{"compound": "CdK₂SiTe₄", "space_group": "I4̄2m, No. 121", "system": "I4̄2m ordered phase, 33% dissimilar pairs", "method": "sX-LDA", "remark": "doubtful: it includes the strain energy of another functional's geometry", "energy difference ΔE with respect to the I4̄2m arrangement having 100% dissimilar-atom pairs [meV per atom]": 77.83}